First-principles data

Co₅Fe₃ (space group P4/mmm)
functional: r2SCAN
incompressibility: 199 GPa

CeLiGe₂ (space group Pnma)
functional: r2SCAN
incompressibility: 57 GPa

La₄SbTe₇ (space group P4̄m2)
functional: r²SCAN+rVV10
incompressibility: 60 GPa

C₁₀H₁₆CoO₁₀ (space group P1̄)
functional: r²SCAN+U+rVV10
incompressibility: 24 GPa

GaIn₂AgSc₄ (space group R3̄m)
functional: r2SCAN
incompressibility: 79 GPa

PtNb₂Ti (space group P4₂/mmc)
functional: r2SCAN
incompressibility: 203 GPa

RhSbTe (space group P2₁3)
functional: r2SCAN
incompressibility: 113 GPa

ZrLa₄N₅ (space group I4)
functional: r2SCAN
incompressibility: 127 GPa